Task: estimate the DFT (r2SCAN) result for K3CuSb2 in P21 (no spin).
Answer: E_form -0.4 eV atom⁻¹

Q: What does DFT (r2SCAN) give for Ti2NbMo in Cmcm?
A: The ħω_p (intraband, unscreened) is 5.29 eV, the minimum unscreened plasma energy over polarizations is 4.77 eV, the lowest plasmon energy is 10.44 eV, the plasmonic quality factor −ε1/ε2 at 633 nm is 0.32, the total solar absorptance of an opaque surface is 34 % and the luminous transmittance of a 10 nm thick film is 23 %.

Q: What does r2SCAN+U give for Fe3CrSb2(PO4)6 in R3?
A: The Cr spin moment magnitude (with SOC) is 2.43 μB and the net spin moment with SOC is 2.00 μB per formula unit.

Task: estimate the hybrid DFT (HSE06) result for BaSrBiVO6 in R3.
Answer: frequency of the lowest Γ-point optical mode (negative values denote imaginary frequencies) 96.13 cm^-1

Q: What does DFT (r2SCAN) give for Ho2DyK3O6 in C2/m?
A: The me* (DOS) is 1.5 m_e, the effective density of states in the conduction band at 300 K is 4.5e+19 cm⁻³ and the energy difference between the first and second conduction bands is 0.76 eV.

Q: What does r2SCAN+rVV10 give for SnLa2S in R-3m?
A: The cell volume per atom is 30 A^3/atom.

Task: estimate the r2SCAN+rVV10 with HSE06 band edges result for Cl at the S position in Zn4P6S18 in C2/m (8j site at (0.08, 0.35, 0.34)).
Answer: (1+/0) level relative to the valence band maximum 1.49 eV, donor ionization energy (1+/0) 1.27 eV, acceptor ionization energy (0/1-) 1.58 eV and (0/1-) level's depth below the conduction band minimum 1.18 eV

Task: estimate the DFT (r2SCAN) result for Rh6NbMg5 in Cmmm.
Answer: ε2^inter(0.5 eV) 63, ε2^inter(0.75 eV) 39, ε2^inter(1 eV) 24, ε2^inter(1.25 eV) 21, ε2^inter(1.5 eV) 21 and ε2^inter(2 eV) 21

Task: estimate the hybrid DFT (HSE06) result for YScN2 in C2/m (-3% uniaxial strain along [010]).
Answer: calculated direct band gap 1.490 eV

Task: estimate the r2SCAN+rVV10 result for Pnma GaO2H(100) on Fm-3m MgS(100).
Answer: ideal work of separation 0.47 J/m^2, shortest interfacial contact distance 1.94 Å and interface dipole barrier 0.38 eV

Task: estimate the DD-RSH-CAM result for a C vacancy defect in C15H10Cl2O in P-1 (site multiplicity 2, Wyckoff letter i, coordinates 0.42, 0.48, 0.32).
Answer: (1+/0) level relative to the valence band maximum 0.73 eV and donor ionization energy (1+/0) 3.48 eV

Q: What does r2SCAN+U shifted to the HSE06 gap give for Mn2CdK3F9 in P-3m1?
A: The direct absorption edge (α = 1 μm⁻¹) is 4.60 eV, the calculated absorption onset relative to the band gap is 0.42 eV, the direct absorption edge (α = 10 μm⁻¹) is 7.75 eV, the absorption coefficient at 589 nm from direct transitions is 0.00 per μm and the η_max of an ideal 0.5 μm thick solar cell (direct transitions only) is 0.0 %.